Computed values

- tetragonal Sr5Ge3 (space group I4/mcm, no. 140): DFT-PBE magnetic moment 0.00 μB per formula unit